{"formula": "BaGaSiH", "sg": "P3m1", "xc": "hybrid DFT (HSE06)", "volume of the unit cell (4 atoms) [Å³]": 82.80}
{"formula": "FeVF4", "sg": "Cmmm", "xc": "r2SCAN+U", "conventional cell volume (Z = 2) [Å³]": 148.1}
{"formula": "TeS", "sg": "C2", "xc": "PET-OMAD-S+D3(BJ) (machine-learned potential)", "remark": "doubtful: it relaxed to a cell whose proportions differ from the given one's by over 8%", "unit cell volume [Å³]": 294.8, "number of formula units Z": 6}
{"formula": "Sr2Cu3Co2N3", "sg": "P4mm", "xc": "DFT (r2SCAN)", "unit cell volume (Z = 1) [Å³]": 158.8, "volume per atom [Å³]": 15.88}
{"formula": "Ag2S3", "sg": "Fdd2", "xc": "DFT (r2SCAN)", "unit-cell volume (40 atoms) [Å³]": 944.0}
{"formula": "Cr5C3", "sg": "R-3m", "xc": "DFT (r2SCAN)", "volume of the unit cell (hexagonal axes, 24 atoms) [Å³]": 247.7}
{"formula": "AlInAs2", "sg": "P3m1", "xc": "PET-OMAD-S (machine-learned potential)", "cell volume (12 atoms) [Å³]": 284.2}
{"formula": "Ti2IrRhSb2", "sg": "P-4m2", "xc": "PET-OMAD-S (machine-learned potential)", "conventional cell volume (Z = 1) [Å³]": 113.1}